First-principles data

We ran r2SCAN meta-GGA on tetragonal FeAg₆Al₂ (I4/mmm) and found that its crystallographic density Dx is 8.85 g/cc, its cohesion energy is 3.31 eV atom⁻¹ and its D(EF) is 0.244 per eV per atom.